Crystal	Space group	System	Functional	Remark	Result
monoclinic Sr<sub>4</sub>Mg<sub>3</sub>Ag<sub>2</sub>	#12	-	DFT (r2SCAN)	-	ΔE<sub>hull</sub> 53 meV/atom; cohesive energy E<sub>c</sub> 2.14 eV atom⁻¹; total DOS at the Fermi energy 0.71 per eV per atom; γ<sub>bare</sub> 15.12 mJ/(mol K²); ρ<sub>calc</sub> 3.51 g/cm3
orthorhombic Y<sub>3</sub>IrSi<sub>2</sub>	#62	-	DFT (r2SCAN)	-	ΔE<sub>hull</sub> 35 meV/atom; cohesive energy E<sub>c</sub> 5.73 eV atom⁻¹; total DOS at the Fermi energy 0.49 per eV per atom; γ<sub>bare</sub> 6.96 mJ/(mol K²); ρ<sub>calc</sub> 6.27 g/cm3; E<sub>form</sub> (SOC) -0.926 eV atom⁻¹
Ti3Nb3Sb2	R32	-	DFT (r2SCAN)	-	ΔE<sub>hull</sub> 5 meV/atom; cohesive energy E<sub>c</sub> 5.20 eV atom⁻¹; total DOS at the Fermi energy 1.17 per eV per atom; γ<sub>bare</sub> 22.00 mJ/(mol K²); ρ<sub>calc</sub> 7.68 g/cm3; E<sub>form</sub> (SOC) -0.398 eV atom⁻¹
tetragonal LaPdSi	#109	-	PBEsol+DMFT	-	electronic specific-heat coefficient γ 4.050 mJ/(mol K²)
amorphous 49.6HfO<sub>2</sub>–22.6Al<sub>2</sub>O<sub>3</sub>–18Y<sub>2</sub>O<sub>3</sub>–9.8Ta<sub>2</sub>O<sub>5</sub> (mol%)	-	-	r2SCAN+rVV10	a learned potential made the glass	phonon entropy at 300 K 2.23 k_B per atom; zero-point vibrational energy (ZPVE) 72.9 meV/atom
monoclinic Hf<sub>3</sub>Mn<sub>2</sub>Ga<sub>4</sub>	#12	-	DFT (r2SCAN)	-	ΔE<sub>hull</sub> 48 meV/atom; cohesive energy E<sub>c</sub> 4.52 eV atom⁻¹; total DOS at the Fermi energy 0.45 per eV per atom; γ<sub>bare</sub> 9.45 mJ/(mol K²); ρ<sub>calc</sub> 10.06 g/cm3; E<sub>form</sub> (SOC) -0.422 eV atom⁻¹
orthorhombic NbAl	#65	-	PBEsol+DMFT	-	electronic specific-heat coefficient γ 2.346 mJ/(mol K²)
BiS2	C2/m	-	r2SCAN+rVV10	-	vibrational entropy S<sub>vib</sub> at T = 50 K 18.3 J/(mol K); vibrational entropy S<sub>vib</sub> at T = 100 K 42.9 J/(mol K); vibrational entropy S<sub>vib</sub> at T = 200 K 81.9 J/(mol K); vibrational entropy S<sub>vib</sub> at T = 298 K 108.6 J/(mol K); vibrational entropy S<sub>vib</sub> at T = 600 K 158.7 J/(mol K); vibrational entropy S<sub>vib</sub> at T = 1000 K 196.5 J/(mol K)
monoclinic Ti<sub>8</sub>TaNb<sub>2</sub>	#12	-	DFT (r2SCAN)	-	ΔE<sub>hull</sub> 77 meV/atom; cohesive energy E<sub>c</sub> 5.22 eV atom⁻¹; total DOS at the Fermi energy 1.19 per eV per atom; γ<sub>bare</sub> 30.8 mJ/(mol K²); ρ<sub>calc</sub> 6.45 g/cm3; E<sub>form</sub> (SOC) 0.074 eV atom⁻¹
cubic ZrNi<sub>4</sub>Sn	#216	same cell size and shape as ZrNi<sub>4</sub>Zn	PBEsol+DMFT	-	electronic specific-heat coefficient γ 19.212 mJ/(mol K²)
orthorhombic AgCuSbS<sub>4</sub>	#74	-	DFT (r2SCAN)	-	ΔE<sub>hull</sub> 78 meV/atom; cohesive energy E<sub>c</sub> 3.18 eV atom⁻¹; total DOS at the Fermi energy 0.11 per eV per atom; γ<sub>bare</sub> 1.75 mJ/(mol K²); ρ<sub>calc</sub> 4.82 g/cm3; E<sub>form</sub> (SOC) -0.154 eV atom⁻¹
orthorhombic PrCrB<sub>4</sub>	#55	-	DFT (r2SCAN)	-	ΔE<sub>hull</sub> 0.0 meV/atom; total DOS at the Fermi energy 0.06 per eV per atom; γ<sub>bare</sub> 0.78 mJ/(mol K²); ρ<sub>calc</sub> 6.09 g/cm3; non-4f contribution to the total magnetic moment 0.00 μB per formula unit